Calculated properties

Calculations on a tin substitutional on gallium in CaGaGeH (space group P3m1, no. 156) (substituted fraction x = 1/9) with MACE-MPA-0+D3(BJ) (machine-learned potential) yield an energy of substitution of 1.12 eV.
With PBE+U, we obtain for Re6Pb2MnO18 (space group R-3m, no. 166) a lattice constant a of 10.60 Å and a lattice parameter c of 11.30 Å.
With DFT (PBE), we obtain for Mo3Ir (space group Pm-3n, no. 223) a cell volume per atom of 15.5 Å3/atom.
With r2SCAN meta-GGA, we obtain for TiTaC2 (space group P4/mmm, no. 123) a θD from elastic constants of 722.0 K.